{"compound": "CaSnTe2 (calcium tin telluride)", "space_group": "Pm", "method": "derived from perturbation theory for the dielectric response (r2SCAN)", "largest principal refractive index": 4.72, "mean Born charge of Sn [e]": 6.32}